Computed values

- AgAlSSe [P1, #1], beryllium-on-aluminum substitution (Be_{Al}): r2SCAN+rVV10, against HSE06's band edges dopant acceptor ionisation energy from the valence-band edge 0.55 eV, depth of the defect's deepest level from the nearer band edge 0.55 eV